First-principles data

BiMg2Na3O6 (C2/m, No. 12), neutral Mg vacancy defect, 36-atom supercell
functional: hybrid DFT (HSE06)
computed widest band gap in the vicinity of the Fermi level: 2.916 eV
computed energy gap between occupied and unoccupied states: 0.062 eV
net spin magnetic moment per cell: 2 μ_B
maximum local spin moment: 0.422 μ_B

silicon occupying the germanium site at the interface of GaAs grown on (001)-oriented germanium, at a coverage of 1.55 × 10¹⁴ atoms cm⁻²
functional: hybrid DFT (HSE06)
energy with respect to the main interfacial site when replacing Ge in the germanium interior: 0.07 eV
energy for Ge-site substitution in the third atomic layer of Ge with respect to the main interfacial site: 0.06 eV
energy of the substitutional solute in the first atomic layer on the Ge side, relative to the primary interface site: 0.00 eV

CrNi2GeO6 (P1, No. 1)
functional: r2SCAN+U
maximum on-site magnetic moment: 1.75 μ_B
Js: 0.00 T
energy gain of the FM state over the most stable alternative spin configuration: -19 meV per magnetic atom

GaAs/GaP0.8125Sb0.1875 heterojunction on a (001) GaAs substrate
functional: HSE06 + spin-orbit coupling
valence band offset Ev(GaAs) − Ev(GaP0.8125Sb0.1875): -0.009 eV
computed band gap of GaAs: 1.304 eV
computed band gap of GaP0.8125Sb0.1875: 1.463 eV

AgGa4Al7 (P-3m1)
functional: DFT (r2SCAN)
enthalpy of formation: 0.1 eV atom⁻¹

CaRb4Br6 (R-3c, No. 167)
functional: r2SCAN+rVV10 shifted to the HSE06 gap
n∞: 1.67
ε_inf: 2.77
index of refraction at 589 nm: 1.69
long-wavelength birefringence: 0.006
optical birefringence at 589 nm: 0.006
Abbe no.: 37

Cu2BeSiSe4 (I-42m), at 300 K
functional: DFT (r2SCAN)
upper cut-off frequency enclosing 50% of the integrated spectral thermal conductivity κ(ω) for 100 nm grains: 60 cm^-1
upper cut-off frequency enclosing 90% of the integrated spectral thermal conductivity κ(ω) for 100 nm grains: 118 cm^-1

In2Cu2Te3S (C2, No. 5), interstitial H atom, growth conditions giving the lowest defect formation energy
functional: r2SCAN+rVV10 with HSE06 band edges
defect formation enthalpy with the Fermi energy at midgap: 1.72 eV

PtSeO3 (C2/m, No. 12)
functional: r2SCAN+rVV10
enthalpy of formation: -0.6 eV atom⁻¹

cubic double perovskite WZnBa2O6
functional: DFT (r2SCAN)
maximum polar-mode LO frequency ωLO: 699 cm^-1

IrSr2Si3 (Fmmm, No. 69)
functional: DFT (r2SCAN)
average volume per atom: 23 Å³ per atom

Pd4SrBa3Te4 (C2, No. 5), (010) in-plane biaxial strain of +1.5%
functional: MACE-MPA-0 (machine-learned potential)
average volume per atom: 31 Å³ per atom